Simulation summary

Within r2SCAN+rVV10, CuRb₂Te₂ [C2/m] is found to have a DOS at the Fermi level of 0.30 per eV per atom.